GeInK [P4/nmm, no. 129] / r2SCAN / number of electrons in occupied 3p states per K atom: 6.0 / occupied K 3p band center relative to the Fermi level: -15.27 eV / number of electrons in occupied 5s states per In atom: 1.1 / occupied In 5s band center relative to the Fermi level: -5.59 eV / number of electrons in occupied 5p states per In atom: 1.9 / occupied In 5p band center relative to the Fermi level: -4.02 eV
BaIr₃Si₇ [R3̄c, no. 167] / r2SCAN / plasma frequency ωp: 1.82 eV / RMS Fermi velocity: 2.58 ×10⁵ m/s / product of resistivity and mean free path: 44.1 ×10⁻¹⁶ Ω m² / ωp,min: 1.58 eV / maximum Drude plasma frequency: 2.24 eV / best-axis ρλ: 35.1 ×10⁻¹⁶ Ω m²